Task: estimate the HSE06 + spin-orbit coupling result for p-type carriers in LaNbO4 (#88).
Answer: maximum power factor divided by relaxation time at 300 K 27 ×10¹⁰ W/(m K² s), maximum power factor divided by relaxation time at 600 K 33 ×10¹⁰ W/(m K² s) and maximum power factor divided by relaxation time at 900 K 33 ×10¹⁰ W/(m K² s)

Q: What does HSE06 + spin-orbit coupling give for p-type carriers in Bi2ZnO4 (#12)?
A: The max. power factor/τ (Seebeck magnitude ≥ 100 μV/K, T = 300 K) is 4.3 ×10¹⁰ W/(m K² s).

Task: estimate the HSE06 + spin-orbit coupling result for n-type carriers in OsSi2 (#12).
Answer: maximum power factor divided by relaxation time at 300 K 7.5 ×10¹⁰ W/(m K² s), maximum power factor divided by relaxation time at 600 K 20 ×10¹⁰ W/(m K² s) and maximum power factor divided by relaxation time at 900 K 34 ×10¹⁰ W/(m K² s)

Q: What does r²SCAN + spin-orbit coupling give for n-type carriers in Y2(CN2)3 (#167)?
A: The maximum power factor divided by relaxation time at 300 K is 19 ×10¹⁰ W/(m K² s), the maximum power factor divided by relaxation time at 600 K is 30 ×10¹⁰ W/(m K² s) and the maximum power factor divided by relaxation time at 900 K is 36 ×10¹⁰ W/(m K² s).

Q: What does r²SCAN + spin-orbit coupling give for n-type carriers in BaNb2V2O11 (#166)?
A: The maximum power factor divided by relaxation time at 300 K is 8.5 ×10¹⁰ W/(m K² s), the maximum power factor divided by relaxation time at 600 K is 26 ×10¹⁰ W/(m K² s) and the maximum power factor divided by relaxation time at 900 K is 38 ×10¹⁰ W/(m K² s).

Q: What does HSE06 + spin-orbit coupling give for p-type carriers in cubic SrSi2?
A: The maximum power factor divided by relaxation time at 300 K is 10 ×10¹⁰ W/(m K² s), the maximum power factor divided by relaxation time at 600 K is 29 ×10¹⁰ W/(m K² s) and the maximum power factor divided by relaxation time at 900 K is 41 ×10¹⁰ W/(m K² s).

Q: What does r²SCAN + spin-orbit coupling give for p-type carriers in Ba3Sc4O9 (#148)?
A: The maximum power factor divided by relaxation time at 300 K is 12 ×10¹⁰ W/(m K² s), the maximum power factor divided by relaxation time at 600 K is 26 ×10¹⁰ W/(m K² s) and the maximum power factor divided by relaxation time at 900 K is 33 ×10¹⁰ W/(m K² s).

Task: estimate the HSE06 + spin-orbit coupling result for p-type carriers in NaH2AsO4·H2O (#11) (remark: The holes are so heavy that they may hop rather than move in bands, which the calculation assumes).
Answer: maximum power factor divided by relaxation time at 300 K 12 ×10¹⁰ W/(m K² s), maximum power factor divided by relaxation time at 600 K 13 ×10¹⁰ W/(m K² s) and maximum power factor divided by relaxation time at 900 K 13 ×10¹⁰ W/(m K² s)